formula & symmetry & system & functional & remark & result \\
\hline
Y₂Zn₃Si & Pmc2₁ & - & r2SCAN & - & bulk resistivity times mean free path along the axis where the product is largest 98.2 ×10⁻¹⁶ Ω m² \\
BaSe₃ & P-42₁m & H interstitial (Hᵢ) & r²SCAN+rVV10 with HSE06 band edges & further charges may be stable & ZPL of the conduction-band-to-defect transition (initial charge state 0) 0.96 eV; relaxation energy E_rel (electron capture, initial charge 0) 0.82 eV \\
Tl₂Mn₃F₈(100) surface & C2/m & - & r²SCAN+U & - & surface energy γ 0.09 J m⁻² \\
Ag₇Ga₂ & P-3m1 & +2% uniaxial strain along [0001] & PBEsol+D3(BJ) & - & volume 15.9 A^3/atom \\
Y3ScO & Pm-3m & - & r2SCAN & metallic, and in good metals electrons carry most of the heat & electronic thermal conductivity from the Wiedemann–Franz law at 300 K 9.4 W/m·K; B/G 1.76; longitudinal sound velocity 4.99 km s⁻¹; shear wave velocity 2.84 km s⁻¹; Debye velocity 3.16 km s⁻¹; Debye temperature (Θ_D) 328 K; κ_min 0.72 W/m·K \\
chalcopyrite BeSnAs₂ & - & - & HSE06 & - & theoretical smallest direct gap 1.55 eV; theoretical E_g^SOC 1.21 eV; theoretical smallest direct gap including spin–orbit coupling (SOC) 1.42 eV \\
Yb2Cr2C3 & C2/m & - & r2SCAN & - & DOS at E_F with SOC 0.94 per eV per atom \\
PtVS₂ & R-3m & - & r2SCAN & - & ratio of absorption cross-section to particle volume for a small sphere suspended in water at wavelengths of 400 to 700 nm 18 μm²/μm³; ratio of absorption cross-section to particle volume for a small sphere suspended in water at wavelengths of 700 to 1350 nm 5.0 μm²/μm³ \\